DFT-r2SCAN gives BaPdO₃ (P6₃22, No. 182) a lowest zone-centre optic mode frequency (negative when imaginary) of -60.44 1/cm, an orientationally averaged electronic relative permittivity εr,∞ of 4.873, an orientationally averaged refractive index in the long-wavelength limit of 2.208 and a birefringence n∥ − n⊥ relative to the optic axis of 0.640.
As measured, Zn2SiO4 (willemite, R-3) at ambient pressure has a refractive index of 1.7 (single crystal, at 589 nm, single value for birefringent crystal) and a size of the birefringence of 0.03 (at 589 nm). DFT-r2SCAN gives Zn₂SiO₄-II (pressurized to 3 GPa) a lowest zone-centre optic mode frequency (negative when imaginary) of 97.77 1/cm, an orientationally averaged electronic relative permittivity εr,∞ of 3.213, an orientationally averaged refractive index in the long-wavelength limit of 1.792 and a birefringence n∥ − n⊥ relative to the optic axis of -0.021.
DFT-HSE06 predicts that LiLuPtSn (F-43m, No. 216) has a lowest zone-centre optic mode frequency (negative when imaginary) of 121.7 1/cm.
DFT-PBEsol predicts that AgSnGaF₆ (P312, No. 149) (pressurized to 20 GPa) has a lowest zone-centre optic mode frequency (negative when imaginary) of -144.2 1/cm, an orientationally averaged electronic relative permittivity εr,∞ of 3.951 and an orientationally averaged refractive index in the long-wavelength limit of 1.988.
DFT-r2SCAN gives HfSi2 (P6222) a lowest zone-centre optic mode frequency (negative when imaginary) of 103.2 1/cm.
DFT-PBEsol predicts that Pd₂AgAl (P4/mmm, No. 123) has a lowest zone-centre optic mode frequency (negative when imaginary) of 106.3 1/cm, an ab-plane electron-phonon resistivity at room temperature of 5.090 uOhm cm, a phonon-induced electrical resistivity in the c direction at room temperature of 3.552 uOhm cm, an e-ph coupling constant of 0.177 and a mean free path of electrons at room temperature of 26.48 nm.
DFT-PBEsol predicts that Zr₂HfGa₅ (I4mm, No. 107) has a lowest zone-centre optic mode frequency (negative when imaginary) of 54.13 1/cm.
PET-OMat-S (machine-learned potential) predicts that Zr₄GeC₂S (P-6m2, No. 187) has a lowest zone-centre optic mode frequency (negative when imaginary) of 86.59 1/cm.
DFT-r2SCAN gives MnIn (P6/mmm, No. 191) (uniaxially strained by -1% along [11-20]) a lowest zone-centre optic mode frequency (negative when imaginary) of 52.57 1/cm.
DFT-PBEsol gives BaSbO3 (C2/m) (on the lattice of BaBiO3) a lowest zone-centre optic mode frequency (negative when imaginary) of 33.98 1/cm.
HISS predicts that V₂MoCr (Fm-3m, No. 225) (uniaxially strained by +1.5% along [110], zero transverse strain) has a lowest zone-centre optic mode frequency (negative when imaginary) of 226.2 1/cm.
DFT-r2SCAN predicts that LuCdPO (R-3m, No. 166) has a lowest zone-centre optic mode frequency (negative when imaginary) of 72.64 1/cm.
DFT-HSE06 predicts that hexagonal close-packed Ru (uniaxially strained by -2% along [1-100]) has a lowest zone-centre optic mode frequency (negative when imaginary) of 207.9 1/cm.
Experimentally, InP (F-43m) has a thermal conductivity of 0.68 W/(cm K) (300 K, n-type). Experimentally, unstrained InP (zincblende, F-43m) has a thermal conductivity of 70 W/(m K) (298 K). DFT-PBEsol gives wurtzite InP (P63mc) (-0.75% uniaxial strain along [1-100]) a lowest zone-centre optic mode frequency (negative when imaginary) of 51.03 1/cm, an isotropic average of the lattice thermal conductivity tensor at room temperature of 57.19 W/m·K, a lattice contribution to the thermal conductivity normal to the c axis at room temperature of 57.36 W/m·K, a c-axis component of the lattice thermal conductivity tensor at room temperature of 56.84 W/m·K and an average lattice thermal conductivity of the isotopically pure crystal at room temperature of 57.66 W/m·K.
DFT-PBEsol predicts that In₂BiSbSe₄ (P2/m, No. 10) (under biaxial strain of +1.6% in the (001) plane) has a lowest zone-centre optic mode frequency (negative when imaginary) of 30.24 1/cm.
DFT-PBEsol gives Mg3Mn3Se4Te2 (P3m1) (remark: not the ground state) a lowest zone-centre optic mode frequency (negative when imaginary) of 20.90 1/cm.
HISS predicts that FeTe (P63/mmc) (on the lattice of PdTe) has a lowest zone-centre optic mode frequency (negative when imaginary) of 119.4 1/cm.
DFT-r2SCAN gives Au₃VSSe₃ (R3m, No. 160) (in the unit cell of Ag₃VSSe₃) a lowest zone-centre optic mode frequency (negative when imaginary) of 23.78 1/cm.
DFT-PBEsol gives Sc₃AlSi₂ (Immm, No. 71) a lowest zone-centre optic mode frequency (negative when imaginary) of 151.2 1/cm.
DFT-r2SCAN predicts that Sc₂CuAgSn₂S₆ (Cm, No. 8) (uniaxially strained by +2% along [100], zero transverse strain) has a lowest zone-centre optic mode frequency (negative when imaginary) of 23.28 1/cm, an orientationally averaged electronic relative permittivity εr,∞ of 9.372 and an orientationally averaged refractive index in the long-wavelength limit of 3.061.
DFT-r2SCAN gives Rh₂IrSb (I4/mmm, No. 139) (in the unit cell of Rh₂CoSb) a lowest zone-centre optic mode frequency (negative when imaginary) of 131.3 1/cm.
MACE-MPA-0 (machine-learned potential) predicts that Ba2Bi2S7 (Imma) has a lowest zone-centre optic mode frequency (negative when imaginary) of -179.7 1/cm.
EAM (force field) predicts that ZrTaFeAl₃ (R3m, No. 160) (remark: doubtful: it relaxed to a cell whose proportions differ from the given one's by over 8%) has a lowest zone-centre optic mode frequency (negative when imaginary) of 39.02 1/cm.
DFT-r2SCAN gives Ni₂CuAl₃ (P-3m1, No. 164) (in the unit cell of Pd₂CuAl₃) a lowest zone-centre optic mode frequency (negative when imaginary) of 80.45 1/cm.